First-principles data

At the r2SCAN level, Sr6In2O in Fm-3m shows a real part of the dielectric constant at a wavelength of 633 nm of -0.08 and an ε_2 at 633 nm of 13. According to r2SCAN, Ba4Hg3In in I4/mmm has a real part of the dielectric constant at a wavelength of 633 nm of -8.2 and an ε_2 at 633 nm of 12. At the r2SCAN level, Pd5AuBi4 in I4 shows a real part of the dielectric constant at a wavelength of 633 nm of -16 and an ε_2 at 633 nm of 27. According to r2SCAN, Sc5NS4 in I4/m has a real part of the dielectric constant at a wavelength of 633 nm of -3.0 and an ε_2 at 633 nm of 3.6. At the r2SCAN level, La2Pt4In3Ge in P-4m2 shows a real part of the dielectric constant at a wavelength of 633 nm of -5.7 and an ε_2 at 633 nm of 14. At the r2SCAN level, Pt2Ag3Au4 in C2/m shows a real part of the dielectric constant at a wavelength of 633 nm of -9.0 and an ε_2 at 633 nm of 15. At the r2SCAN level, PtSn4 in Ccce shows a real part of the dielectric constant at a wavelength of 633 nm of -7.4 and an ε_2 at 633 nm of 35. According to r2SCAN, Tb2Ni3B6 in Cmmm has a real part of the dielectric constant at a wavelength of 633 nm of -5.1 and an ε_2 at 633 nm of 18. At the r²SCAN+rVV10 level, Sr2Sc2Sb2S in I4/mmm shows a real part of the dielectric constant at a wavelength of 633 nm of 9.8 and an ε_2 at 633 nm of 6.6. At the r2SCAN level, CrCo2GaC in P4/mmm shows a real part of the dielectric constant at a wavelength of 633 nm of 5.5 and an ε_2 at 633 nm of 20. According to r2SCAN, Ti3C2Bi in P63/mmc has a real part of the dielectric constant at a wavelength of 633 nm of -0.91 and an ε_2 at 633 nm of 14. At the r2SCAN level, ordered RhIn0.2Al0.8 in P4/mmm shows a real part of the dielectric constant at a wavelength of 633 nm of -0.72 and an ε_2 at 633 nm of 15. At the r2SCAN level, Sr2MgIn3 in Fmmm shows a real part of the dielectric constant at a wavelength of 633 nm of -8.9 and an ε_2 at 633 nm of 19. According to r2SCAN, LuNi in Pnma has a real part of the dielectric constant at a wavelength of 633 nm of -4.6 and an ε_2 at 633 nm of 21. According to r2SCAN, Sr3Al4 in Cmcm has a real part of the dielectric constant at a wavelength of 633 nm of -6.9 and an ε_2 at 633 nm of 17. At the r2SCAN level, SrCu3Ge in P4/nmm shows a real part of the dielectric constant at a wavelength of 633 nm of -9.0 and an ε_2 at 633 nm of 18.